Simulation summary

[GGA-PBE] In₆Se₇ (space group P2₁/m, #11): unit cell volume = 707.5 Å³, number of atoms in the cell = 26
[r²SCAN] Bi₂PbTl (space group P6̄m2, #187): unit cell volume = 145.3 Å³, number of atoms in the cell = 4
[PET-OMAD-S (machine-learned potential)] Zn₄GeSi₃N₈ (space group P4̄, #81): unit cell volume (16 atoms) = 167.9 Å³
[GGA-PBE] SnAgY (space group P6₃mc, #186): unit cell volume = 144.7 Å³, number of atoms in the cell = 6
[GGA-PBEsol] Ac2O3 (space group C2/m): unit cell volume (Z = 6) = 538.2 Å³, volume per atom = 17.94 Å³
[r²SCAN] In₃IrCa₂ (space group P6₃/mmc, #194): unit cell volume = 276.7 Å³, number of formula units Z = 2
[DFT-LDA] rock-salt germanium monosulfide (space group Fm3̄m, #225): unit cell volume = 148.0 Å³, number of formula units Z = 4
[GGA-PBEsol] Cu (copper): unit cell volume (4 atoms) = 45.41 Å³, volume per atom = 11.35 Å³